Simulation summary

compound & space group & functional & result \\
\hline
MgZnSn2As4 & I-4 & r2SCAN & harmonic average of the effective mass of holes over crystal directions 0.130 m_0; ω_max(Γ) of the simulation cell 305.4 cm^-1; formation energy referenced to the I-42d phases of ZnSnAs2 and MgSnAs2 7.649 meV atom⁻¹ \\
AsBrCdSe2 & C2/m & r²SCAN+rVV10 & mass per unit volume 5.48 g/cm3; ΔE vs. competing phases 40 meV atom⁻¹; E_coh 2.74 eV atom⁻¹ \\